Simulation summary

Formula; Case; Functional; Remark; Transition level above valence band (+1/0) [eV]; Transition level below conduction band (+1/0) [eV]
1T-SnSe2; F-on-Se substitution (F_Se); DFT-HSE06; further charges may be stable; 1.28; 0.02